Simulation summary

| crystal | symmetry | method | result |
|---|---|---|---|
| CrPSSe3 | C2/m | r2SCAN+rVV10 | electron mass within layers 0.65 m_e; electron density of states mass 0.92 m_e; effective density of conduction states at 300 K 2.2e+19 per cm³; distance to the next conduction band of its spin 0.07 eV; hole mass 1.2 m_e; hole mass within layers 0.80 m_e |
| ClInS | P21/c | r2SCAN+rVV10 | electron mass within layers 0.35 m_e; electron density of states mass 0.36 m_e; effective density of conduction states at 300 K 5.5e+18 per cm³; distance to the next conduction band 0.00 eV; hole mass 2.7 m_e; hole mass within layers 6.6 m_e |
| CdCl4Pb | C2/m | r2SCAN+rVV10 | electron mass within layers 0.55 m_e; electron density of states mass 1.1 m_e; effective density of conduction states at 300 K 3e+19 per cm³; distance to the next conduction band 0.16 eV; hole mass 2.0 m_e; hole mass within layers 1.6 m_e |
| Mn(SCN)2 | C2/m | r2SCAN+rVV10 | electron mass within layers 1.5 m_e; electron density of states mass 1.9 m_e; effective density of conduction states at 300 K 6.8e+19 per cm³; distance to the next conduction band of its spin 0.18 eV; hole mass 5.8 m_e; hole mass within layers 4.1 m_e |
| BrClHLi | Cm | r2SCAN+rVV10 | electron mass within layers 0.56 m_e; electron density of states mass 0.47 m_e; effective density of conduction states at 300 K 8.2e+18 per cm³; distance to the next conduction band 1.84 eV; hole mass 1.9 m_e; hole mass within layers 1.4 m_e |
| Hf2Se6Ti | C2/m | r2SCAN+rVV10 | electron mass within layers 0.44 m_e; electron density of states mass 1.5 m_e; effective density of conduction states at 300 K 4.5e+19 per cm³; distance to the next conduction band 0.44 eV; hole mass 0.29 m_e; hole mass within layers 0.20 m_e |